crystal  symmetry  method  result
Na4Ac3PuS8  R-3m, rhombohedral  r2SCAN+rVV10  size of the spin moment per plutonium atom with spin-orbit interaction included 4.59 Bohr magnetons; total ms (with SOC) 4.85 μB per formula unit
Li2Ag3PuO6  C2/m, monoclinic  r²SCAN  size of the spin moment per plutonium atom with spin-orbit interaction included 1.12 Bohr magnetons; total ms (with SOC) 0.96 μB per formula unit
FeTe2  C2/m, monoclinic  r²SCAN  size of the spin moment per iron atom with spin-orbit interaction included 3.10 Bohr magnetons
CoPdPt  Cmcm, orthorhombic  r²SCAN  size of the spin moment per cobalt atom with spin-orbit interaction included 2.23 Bohr magnetons; size of the spin moment per palladium atom with spin-orbit interaction included 0.25 Bohr magnetons; size of the spin moment per platinum atom with spin-orbit interaction included 0.42 Bohr magnetons; total ms (with SOC) 2.77 μB per formula unit
Tl2MnCl2F2  I4/mmm, tetragonal  r2SCAN+U+rVV10  size of the spin moment per manganese atom with spin-orbit interaction included 4.29 Bohr magnetons
CuPuH2Cl8  P-1  r2SCAN+rVV10  size of the spin moment per copper atom with spin-orbit interaction included 0.57 Bohr magnetons; size of the spin moment per plutonium atom with spin-orbit interaction included 3.69 Bohr magnetons; total ms (with SOC) 2.87 μB per formula unit
TaFe4Sn  F-43m, cubic  r²SCAN  size of the spin moment per tantalum atom with spin-orbit interaction included 0.80 Bohr magnetons; size of the spin moment per iron atom with spin-orbit interaction included 2.61 Bohr magnetons; total ms (with SOC) 8.92 μB per formula unit
HfCoRu2C  P4/mmm  r²SCAN  size of the spin moment per cobalt atom with spin-orbit interaction included 1.08 Bohr magnetons; size of the spin moment per ruthenium atom with spin-orbit interaction included 0.15 Bohr magnetons; total ms (with SOC) 1.19 μB per formula unit
UIBr2  Cmcm, orthorhombic  r2SCAN+rVV10  size of the spin moment per uranium atom with spin-orbit interaction included 2.69 Bohr magnetons; total ms (with SOC) 2.90 μB per formula unit
USb  R-3m, rhombohedral  r2SCAN+rVV10  size of the spin moment per uranium atom with spin-orbit interaction included 2.48 Bohr magnetons; total ms (with SOC) 2.77 μB per formula unit
KAuPuS3  Cmcm, orthorhombic  r2SCAN+rVV10  size of the spin moment per plutonium atom with spin-orbit interaction included 3.91 Bohr magnetons
RbNa2MnI6  P1  r2SCAN+U+rVV10  size of the spin moment per manganese atom with spin-orbit interaction included 4.31 Bohr magnetons; total ms (with SOC) 4.08 μB per formula unit